r²SCAN+rVV10 gives Bi2Sc2Ba2As [I4/mmm] a unscreened plasma energy of free electrons of 1.92 eV, a least unscreened plasma energy over polarisations of 1.21 eV, a lowest plasmon of 10.27 eV, a sunlight absorbed by an opaque piece of 61 %, a daylight through a 10 nm film of 35 % and a width of hyperbolic range of 0.00 eV.

r2SCAN predicts that Zn5TiHf2 [I4/mmm] has a unscreened plasma energy of free electrons of 3.37 eV, a least unscreened plasma energy over polarisations of 2.29 eV, a lowest plasmon of 15.29 eV, a plasmonic quality −ε1/ε2 at 633 nm of 0.07, a sunlight absorbed by an opaque piece of 43 % and a daylight through a 10 nm film of 23 %.